Computed values

At the r2SCAN+rVV10 with HSE06 band edges level, a film of δ-NbN(100) on Si2CN4(100) (remark: this method failed a lab check: a barrier's change between two metals on one substrate) shows a Schottky barrier height for electrons of 3.07 eV and a Schottky barrier height for holes of 2.70 eV.

At the r2SCAN+rVV10 level, Sr(111) on GeO2(0001) (quartz structure) shows an equilibrium interface separation d_eq of -1.80 Å.

According to r2SCAN+rVV10, the 119Sn Mössbauer effect in In3SnBr5 (space group P212121, orthorhombic) has a δ(Sn) relative to CaSnO3 or SnO2 of 3.96 mm/s, a quadrupole splitting ΔE_Q of Sn of 0.37 mm/s, a Sn-site V_zz of -4.22 ×10²¹ V/m² and an EFG asymmetry parameter η at the Sn site of 0.64.

At the hybrid DFT (HSE06) level, interstitial Cu in amorphous SiO2 (remark: this method missed its lab check; a learned potential made the glass; HSE06 spreads holes too much in silica; often inside a band) shows a σ of the vertical level E − E_V over sites, q = +1 → +2 of 0.08 eV.

According to DFT (r2SCAN), Ir2CrGa (space group I4/mmm, tetragonal) has a density of electronic states at ε_F of 0.28 per eV per atom.

At the DFT (r2SCAN) level, the (001) surface of Sn2MoO6 (space group P21/c) shows a surface ionization potential (IP) of 4.0 eV.

According to DFT (r2SCAN), Nb4W3 (space group Cm, monoclinic) has an imaginary part of the dielectric constant due to interband transitions at 0.5 eV of 100, an imaginary part of the dielectric constant due to interband transitions at 0.75 eV of 43, an imaginary part of the dielectric constant due to interband transitions at 1 eV of 29, an imaginary part of the dielectric constant due to interband transitions at 1.25 eV of 23, an imaginary part of the dielectric constant due to interband transitions at 1.5 eV of 23 and an imaginary part of the dielectric constant due to interband transitions at 2 eV of 23.

According to DFT (r2SCAN), Rb2K2BeAsP (space group R3m) (-2% uniaxial strain along [11-20]) has a lowest optical-branch frequency at the BZ center (negative for an imaginary mode) of 38.07 cm^-1, an ε_∞ (isotropic average) of 4.118 and a directionally averaged long-wavelength refractive index of 2.029.

At the DFT (r2SCAN) level, Na2Mg2AsP (space group P4mm, tetragonal) shows a phonon cutoff frequency of 365 cm^-1, a highest LO phonon frequency at Γ of 357 cm^-1, a ⟨ω_ph⟩ of 187 cm^-1, a Debye temperature Θ_D based on the mean phonon frequency ⟨ω⟩ of 359 K, a widest gap in the phonon density of states of 0 cm^-1 and an energy of zero-point lattice vibrations of 34.8 meV atom⁻¹.

According to DFT (r2SCAN), NiP2Se7 (space group C2, monoclinic) has a volumetric mass density of 4.01 g/cc, a signed distance to the hull of all other phases (positive above) of 71 meV atom⁻¹ and an energy of cohesion of 3.01 eV per atom.

According to DFT (r2SCAN), CaRh3O4 (space group Pm-3n) has a site-resolved magnetic moment (Rh) of 0.22 μB and a site-resolved magnetic moment (O) of 0.07 μB.

According to hybrid DFT (HSE06), Na3Ba3SbAs2 (space group P-62m, hexagonal) has a calculated E_g^dir of 1.49 eV, a calculated band gap with SOC of 1.42 eV and a calculated direct gap E_g,dir with spin-orbit coupling included of 1.42 eV.

According to hybrid DFT (HSE06), a (11-20) slab of BaCaAs2 (space group P-6m2, hexagonal) (7.1 Å film) (remark: doubtful: it includes the strain energy of another functional's geometry) has a γ_surf of 0.8 J/m².

At the r2SCAN+rVV10 with dielectric-dependent hybrid r2SCAN band edges level, ZnSnP2(100)/BeTe(100), fit 2 (remark: not checked against measurements) shows a valence band offset ΔE_v (positive if lower in the substrate) of 0.42 eV and a conduction band offset ΔE_c (positive if lower in the substrate) of -0.52 eV.

According to r2SCAN+rVV10, Na2SeO4 (sodium selenate) (space group Fddd, orthorhombic) has a magnetic moment of 0.0 μB/atom.

According to r2SCAN and r2SCAN+rVV10, TlSbP2S6 (space group P21, monoclinic) (remark: signs depend on the cell's orientation) has an electronic term of the EO tensor element r22 of -4.62 pm/V, an electronic term of the EO tensor element r61 of -0.69 pm/V, an electronic term of the EO tensor element r12 of -0.68 pm/V, an electronic term of the EO tensor element r52 of 0.64 pm/V, an electronic term of the EO tensor element r41 of 0.69 pm/V and an electronic term of the EO tensor element r63 of 0.69 pm/V.

According to r2SCAN + SOC, electrons in the conduction band of V2O5 (vanadium pentoxide) (space group P21/c, monoclinic) has a S (900 K, doping 1e+18 cm⁻³) of -742 μV K⁻¹, a S (900 K, doping 1e+19 cm⁻³) of -544 μV K⁻¹, a S (900 K, doping 1e+20 cm⁻³) of -349 μV K⁻¹ and a S (900 K, doping 1e+21 cm⁻³) of -171 μV K⁻¹.

At the r2SCAN + SOC level, Tl2Pt2O7 pyrochlore (remark: The undoped crystal's own electrons and holes change the coefficient by 10 μV/K or more up to 10¹⁹ per cm³ at 900 K, and the second set's often at heavier doping and lower temperature too. Those values hang on the gap, and on giving electrons and holes the same relaxation time. r2SCAN usually makes a gap too narrow. HSE06 gives these bands a gap of 1.70 eV) shows a carrier concentration n = p in the undoped material at 600 K of 1.6e+16 cm^-3 and a carrier concentration n = p in the undoped material at 900 K of 5.3e+17 cm^-3.

According to DFT (r2SCAN), Ti3TaSn2C2 (space group P3m1, trigonal) has a real permittivity ε′ at 633 nm of 3.4 and an ε_2 at 633 nm of 15.

According to DFT (r2SCAN), Y2Co2NiB6 (space group Cmmm, orthorhombic) has a Drude plasma frequency calculated with r2SCAN of 3.24 eV, a 300 K resistivity of 8-nm-wide square nanowires calculated with the r²SCAN functional of 31.5 μΩ-cm, an electrical resistivity due to phonon scattering at 77 K, calculated with Ziman's formula and the r2SCAN functional of 1.43 μΩ-cm, a Drude relaxation time at 300 K (r2SCAN) of 18.5 fs, a r2SCAN relative temperature coefficient of the electron-phonon resistivity, d(ln ρ)/dT, at 300 K of 0.489 % per K and a maximum-to-minimum directional resistivity ratio from the r²SCAN functional of 1.77.

According to r2SCAN+D3(BJ), C2H18CdN2O12S2 (space group P-1, triclinic) (+1.6% biaxial strain in the (001) plane) has a strain energy per atom of 0.925 meV atom⁻¹ and a mean in-plane stress (negative in compression) of 0.964 GPa.

According to r2SCAN+U+rVV10, CoMoF7 (space group P21/c, monoclinic) has a heat of formation of -2.5 eV per atom.

At the DFT (r2SCAN) level, Li7PaO6 (space group P1, triclinic) shows a mean Li Bader volume of 3.1 Å3, a mean Pa Bader volume of 15.7 Å3 and a mean O Bader volume of 17.4 Å3.

According to r2SCAN + SOC, MoFeCoNi (space group I-4m2, tetragonal) has an orbital moment of Fe for c-axis magnetisation of 0.052 μB, an orbital moment of Co for c-axis magnetisation of 0.042 μB and an orbital moment of Ni for c-axis magnetisation of 0.014 μB.

According to r2SCAN + SOC, Ag2HgSiSeS3 (space group Cm, monoclinic) (remark: The undoped crystal's own electrons and holes change the coefficient by 10 μV/K or more up to 10¹⁸ per cm³ at 600 K and up to 10¹⁹ at 900 K, and the second set's often at heavier doping and lower temperature too. Those values, of which some even have their sign reversed, hang on the gap, and on giving electrons and holes the same relaxation time. r2SCAN usually makes a gap too narrow. HSE06 gives these bands a gap of 1.33 eV) has an undoped Seebeck coefficient at 600 K in the density-of-states scattering model of -560 μV K⁻¹ and an undoped Seebeck coefficient at 900 K in the density-of-states scattering model of -369 μV K⁻¹.

According to hybrid DFT (HSE06), an Os-for-Si substitution in Si4N2O5 glass (remark: this method failed its lab check in oxides; a learned potential made the glass; HSE06 spreads holes too much in silica) has a SD of the (+1/0) level above E_V over sites of 0.34 eV, a SD of the (0/-1) level above E_V over sites of 0.38 eV and a SD of the (-1/-2) level above E_V over sites of 0.71 eV.

At the DFT (r2SCAN) level, a neutral Ga-on-Al antisite in CoGa4Al (space group I4/mcm, tetragonal) (24-atom cell, from the pure elements) shows a formation energy E_f of 0.2 eV.

At the hybrid DFT (HSE06) level, a Fe-for-Sc substitution in Sr6Sc2Al4O15 (space group C2, monoclinic) (remark: further charges may be stable) shows an ε(+1/0) − E_v of 0.37 eV, an E_c − ε(+1/0) of 5.40 eV, an ε(0/−1) − E_v of 3.19 eV, an E_c − ε(0/−1) of 2.59 eV, an ε(−1/−3) − E_v of 5.55 eV and an E_c − ε(−1/−3) of 0.22 eV.

According to DFT (r2SCAN), ZnGa2O4 (zinc gallate) (space group Cmcm, orthorhombic) has a heat of formation of -1.9 eV per atom.

According to DFT (r2SCAN), α-PbO2-type germanium dioxide (space group Pbcn, orthorhombic) has an electron effective mass m* of 0.25 m₀.

At the DFT (r2SCAN) level, SrZnSbH (space group P4/nmm, tetragonal) shows a Sr-site V_zz of 3.38 ×10²¹ V/m², an EFG asymmetry parameter η at the Sr site of 0.00, a Sr quadrupolar coupling constant C_Q (absolute value) of 24.9 MHz, a maximum strontium nuclear quadrupole resonance (NQR) frequency of 4.15 MHz, a Zn-site V_zz of -1.34 ×10²¹ V/m² and an EFG asymmetry parameter η at the Zn site of 0.00.

At the DFT (r2SCAN) level, BaCaAl4O8 (space group Imm2, orthorhombic) (at 600 K) shows a phonon frequency at which cumulative κ_lat reaches 50% of the total of 79 cm^-1 and a phonon frequency at which cumulative κ_lat reaches 90% of the total of 571 cm^-1.